First-principles data

α-Bi$_2$SeO$_5$, ε$_{biax}$ = -0.8% in the (001) plane / PBE0 (remark: doubtful: the step to a band edge, which was taken from another method's bands, may not hold here) / theoretical band gap 4.62 eV